DFT results

MgBeTe2 [#122] by r2SCAN+rVV10 (remark: without LO-TO splitting) → highest zone-center phonon frequency 456 cm⁻¹
C8H18N2O4 [C2/m], at 1.5 GPa by PET-OMat-S+D3(BJ) (machine-learned potential) (remark: without LO-TO splitting) → highest zone-center phonon frequency 3088 cm⁻¹
KCu2SbSe4 [I-42m] by PET-OMat-S (machine-learned potential) (remark: without LO-TO splitting) → highest zone-center phonon frequency 221 cm⁻¹
Na2Hf3O6(O2) [#11] by r2SCAN0 (remark: without LO-TO splitting) → highest zone-center phonon frequency 952 cm⁻¹
Ca3Ni2O6 [#167] by MACE-MPA-0 (machine-learned potential) (remark: without LO-TO splitting) → highest zone-center phonon frequency 572 cm⁻¹
Ca4OS3 [#31], +2.4% shear strain between [100] and [010] by DFT (r2SCAN) (remark: without LO-TO splitting) → highest zone-center phonon frequency 380 cm⁻¹
C14H14CoN2O8 [#2] by r2SCAN+rVV10 (remark: without LO-TO splitting) → highest zone-center phonon frequency 3371 cm⁻¹
Tl2Sc2TeS6 [#12] by r2SCAN+rVV10 (remark: without LO-TO splitting) → highest zone-center phonon frequency 319 cm⁻¹
Fe4PdNi5 [#47] by SevenNet-l3i5 (machine-learned potential) (remark: without LO-TO splitting) → highest zone-center phonon frequency 252 cm⁻¹
C6H28N6S6Ge2 [#2] by DFT (r2SCAN) (remark: without LO-TO splitting) → highest zone-center phonon frequency 3429 cm⁻¹
In2GaAsSb2 [P-4m2], at 4 GPa by DFT (r2SCAN) (remark: without LO-TO splitting) → highest zone-center phonon frequency 236 cm⁻¹
Cd3HgZn2Te6 [#156], at 0.5 GPa by DFT (PBEsol) (remark: without LO-TO splitting) → highest zone-center phonon frequency 190 cm⁻¹
ZnN2F2 [C2/m] by PBEsol+D3 (remark: doubtful: the cell isn't fully relaxed; without LO-TO splitting) → highest zone-center phonon frequency 2293 cm⁻¹
BaCaAg2P2 [#164] by DFT (r2SCAN) (remark: without LO-TO splitting) → highest zone-center phonon frequency 239 cm⁻¹
La3Au3Bi2SbH3 [#146] by hybrid DFT (HSE06) (remark: without LO-TO splitting) → highest zone-center phonon frequency 1419 cm⁻¹
ordered Cs0.2K0.8H [#12], -1% biaxial strain in the (001) plane by DFT (r2SCAN) (remark: without LO-TO splitting) → highest zone-center phonon frequency 773 cm⁻¹
CaPbScIn [#216] by PET-OMAD-S (machine-learned potential) (remark: without LO-TO splitting) → highest zone-center phonon frequency 178 cm⁻¹
CrB-type VB by PET-OMat-S (machine-learned potential) (remark: without LO-TO splitting) → highest zone-center phonon frequency 777 cm⁻¹
La2InTe [Cmcm] by DFT (r2SCAN) (remark: without LO-TO splitting) → highest zone-center phonon frequency 143 cm⁻¹
BaZnO2 [#152], -1.2% uniaxial strain along [0001] by DFT (r2SCAN) (remark: without LO-TO splitting) → highest zone-center phonon frequency 629 cm⁻¹
FeCo3Pd3 [#8] by PET-OMat-S (machine-learned potential) (remark: without LO-TO splitting) → highest zone-center phonon frequency 251 cm⁻¹
PdNi2Sn [#123] by PET-OMat-S (machine-learned potential) (remark: without LO-TO splitting) → highest zone-center phonon frequency 236 cm⁻¹
BeZnS2 [#26] by DFT (PBEsol) (remark: without LO-TO splitting) → highest zone-center phonon frequency 582 cm⁻¹
Hf4Si2CO [P-3m1] by SOGGA (remark: without LO-TO splitting) → highest zone-center phonon frequency 628 cm⁻¹
HgBeS2 [#122] by DFT (r2SCAN) (remark: without LO-TO splitting) → highest zone-center phonon frequency 522 cm⁻¹
CoNiCuSn2 [P3m1], -2% biaxial strain in the (11-20) plane by DFT (r2SCAN) (remark: without LO-TO splitting) → highest zone-center phonon frequency 278 cm⁻¹
Tl2Te3 [#15] by r2SCAN+rVV10 (remark: without LO-TO splitting) → highest zone-center phonon frequency 147 cm⁻¹
Pb2CdBeSe4 [#156] by PET-MAD-S 1.6 (machine-learned potential) (remark: without LO-TO splitting) → highest zone-center phonon frequency 450 cm⁻¹
BaSrCoWO6 [#160] by r2SCAN+U (remark: has imaginary modes; without LO-TO splitting) → highest zone-center phonon frequency 838 cm⁻¹
ZrAl2 [P6/mmm] by hybrid DFT (HSE06) (remark: without LO-TO splitting) → highest zone-center phonon frequency 412 cm⁻¹
Sc2BiSe [#166] by DFT (PBEsol) (remark: without LO-TO splitting) → highest zone-center phonon frequency 238 cm⁻¹
ThSiSe [#139], +1.5% shear strain between [110] and [001] by DFT (PBEsol) (remark: without LO-TO splitting) → highest zone-center phonon frequency 306 cm⁻¹